{"formula": "Ac₂VN₃", "sg": "C2/c, No. 15", "xc": "DFT-r2SCAN", "Ac 6d projected DOS at the Fermi level (states/eV per Ac atom)": 0.49, "Ac 5f projected DOS at the Fermi level (states/eV per Ac atom)": 0.10, "V 3d projected DOS at the Fermi level (states/eV per V atom)": 1.02, "N 2p projected DOS at the Fermi level (states/eV per N atom)": 0.11}
{"formula": "Sr₂AuIn₆", "sg": "P-3m1, No. 164", "xc": "DFT-r2SCAN", "Sr 4d projected DOS at the Fermi level (states/eV per Sr atom)": 0.48, "Au 5d projected DOS at the Fermi level (states/eV per Au atom)": 0.13, "In 5s projected DOS at the Fermi level (states/eV per In atom)": 0.087, "In 5p projected DOS at the Fermi level (states/eV per In atom)": 0.38}
{"formula": "Pd2PtBi", "sg": "Pmma", "xc": "DFT-r2SCAN", "Pd 4d projected DOS at the Fermi level (states/eV per Pd atom)": 0.27, "Pt 5d projected DOS at the Fermi level (states/eV per Pt atom)": 0.38, "Bi 6s projected DOS at the Fermi level (states/eV per Bi atom)": 0.12, "Bi 6p projected DOS at the Fermi level (states/eV per Bi atom)": 0.27}
{"formula": "La8Ge3Se4S", "sg": "R-3m", "xc": "r2SCAN+rVV10", "La 5d projected DOS at the Fermi level (states/eV per La atom)": 0.40, "La 4f projected DOS at the Fermi level (states/eV per La atom)": 0.061, "Ge 4s projected DOS at the Fermi level (states/eV per Ge atom)": 0.001, "Ge 4p projected DOS at the Fermi level (states/eV per Ge atom)": 0.13, "Se 4p projected DOS at the Fermi level (states/eV per Se atom)": 0.047, "S 3p projected DOS at the Fermi level (states/eV per S atom)": 0.030}
{"formula": "TiMnSn", "sg": "P6₃/mmc, No. 194", "xc": "DFT-r2SCAN", "Ti 3d projected DOS at the Fermi level (states/eV per Ti atom)": 0.88, "Mn 3d projected DOS at the Fermi level (states/eV per Mn atom)": 0.50, "Sn 5s projected DOS at the Fermi level (states/eV per Sn atom)": 0.023, "Sn 5p projected DOS at the Fermi level (states/eV per Sn atom)": 0.23}
{"formula": "ZrPdZn₂", "sg": "F-43m, No. 216", "xc": "DFT-r2SCAN", "Zr 4d projected DOS at the Fermi level (states/eV per Zr atom)": 0.98, "Pd 4d projected DOS at the Fermi level (states/eV per Pd atom)": 0.14, "Zn 3d projected DOS at the Fermi level (states/eV per Zn atom)": 0.013}
{"formula": "Sr₅Ca₄", "sg": "I4/mmm, No. 139", "xc": "DFT-r2SCAN", "Sr 4d projected DOS at the Fermi level (states/eV per Sr atom)": 0.87, "Ca 3d projected DOS at the Fermi level (states/eV per Ca atom)": 0.54}
{"formula": "SrZnGe₂", "sg": "Cmcm, No. 63", "xc": "DFT-r2SCAN", "Sr 4d projected DOS at the Fermi level (states/eV per Sr atom)": 0.21, "Zn 3d projected DOS at the Fermi level (states/eV per Zn atom)": 0.011, "Ge 4s projected DOS at the Fermi level (states/eV per Ge atom)": 0.053, "Ge 4p projected DOS at the Fermi level (states/eV per Ge atom)": 0.31}
{"formula": "LaAu₃Al₇", "sg": "R-3c, No. 167", "xc": "DFT-r2SCAN", "La 5d projected DOS at the Fermi level (states/eV per La atom)": 0.30, "La 4f projected DOS at the Fermi level (states/eV per La atom)": 0.055, "Au 5d projected DOS at the Fermi level (states/eV per Au atom)": 0.037, "Al 3p projected DOS at the Fermi level (states/eV per Al atom)": 0.16}
{"formula": "ZrRhSn", "sg": "P-62c, No. 190", "xc": "DFT-r2SCAN", "Zr 4d projected DOS at the Fermi level (states/eV per Zr atom)": 0.59, "Rh 4d projected DOS at the Fermi level (states/eV per Rh atom)": 0.29, "Sn 5s projected DOS at the Fermi level (states/eV per Sn atom)": 0.021, "Sn 5p projected DOS at the Fermi level (states/eV per Sn atom)": 0.17}
{"formula": "SrPt₂Si₂", "sg": "P4/nmm, No. 129", "xc": "DFT-r2SCAN", "Sr 4d projected DOS at the Fermi level (states/eV per Sr atom)": 0.40, "Pt 5d projected DOS at the Fermi level (states/eV per Pt atom)": 0.29, "Si 3p projected DOS at the Fermi level (states/eV per Si atom)": 0.39}
{"formula": "NiRh5", "sg": "Pmmm", "xc": "DFT-r2SCAN", "Ni 3d projected DOS at the Fermi level (states/eV per Ni atom)": 0.98, "Rh 4d projected DOS at the Fermi level (states/eV per Rh atom)": 1.22}
{"formula": "Ba₄PtSBr₂", "sg": "P2/m, No. 10", "xc": "r2SCAN+rVV10", "Ba 5d projected DOS at the Fermi level (states/eV per Ba atom)": 0.57, "Pt 5d projected DOS at the Fermi level (states/eV per Pt atom)": 0.050, "S 3p projected DOS at the Fermi level (states/eV per S atom)": 0.041, "Br 4p projected DOS at the Fermi level (states/eV per Br atom)": 0.030}
{"formula": "Sc₄Bi₃Te", "sg": "Cmmm, No. 65", "xc": "r2SCAN+rVV10", "Sc 3d projected DOS at the Fermi level (states/eV per Sc atom)": 0.53, "Bi 6s projected DOS at the Fermi level (states/eV per Bi atom)": 0.002, "Bi 6p projected DOS at the Fermi level (states/eV per Bi atom)": 0.064, "Te 5s projected DOS at the Fermi level (states/eV per Te atom)": 0.003, "Te 5p projected DOS at the Fermi level (states/eV per Te atom)": 0.048}
{"formula": "Sc₂Pd₄GeSi", "sg": "Amm2, No. 38", "xc": "DFT-r2SCAN", "Sc 3d projected DOS at the Fermi level (states/eV per Sc atom)": 0.56, "Pd 4d projected DOS at the Fermi level (states/eV per Pd atom)": 0.19, "Ge 4s projected DOS at the Fermi level (states/eV per Ge atom)": 0.021, "Ge 4p projected DOS at the Fermi level (states/eV per Ge atom)": 0.40, "Si 3p projected DOS at the Fermi level (states/eV per Si atom)": 0.40}
{"formula": "Sr2MnRh3Sb4", "sg": "P-4m2", "xc": "DFT-r2SCAN", "Sr 4d projected DOS at the Fermi level (states/eV per Sr atom)": 0.31, "Mn 3d projected DOS at the Fermi level (states/eV per Mn atom)": 0.45, "Rh 4d projected DOS at the Fermi level (states/eV per Rh atom)": 0.67, "Sb 5s projected DOS at the Fermi level (states/eV per Sb atom)": 0.050, "Sb 5p projected DOS at the Fermi level (states/eV per Sb atom)": 0.39}